DFT results

Crystal & Space group & Case & Theory & Result \\
\hline
ZrSe2S & P21/m & at 300 K & r²SCAN+rVV10 & phonon frequency at 50% of cumulative κ_lat (grain size 100 nm) 64 cm⁻¹; phonon frequency at 90% of cumulative κ_lat (grain size 100 nm) 141 cm⁻¹ \\
Hf3 S4 Te4 V1 & P3m1, #156 & shear strain of +1.2% between the [11-20] and [0001] directions & HSE06 hybrid DFT & total magnetic moment per atom 0.14 μB/atom \\
Br6 Mg2 Mn1 & P-31m, #162 & - & r²SCAN+U+rVV10 & ratio of bulk modulus to shear modulus 1.77; v_l 3.06 km s⁻¹; transverse speed of sound 1.73 km s⁻¹; average sound velocity 1.93 km s⁻¹; T_Debye 192 K; minimum lattice thermal conductivity 0.41 W/(m·K) \\
I & I4/mmm, #139 & at 4 GPa & r²SCAN+D3(BJ) & average DOS within approximately ±0.2 eV of the Fermi level 0.440 states/eV per atom; Fermi-surface average of v_F 13.59 10⁵ m/s \\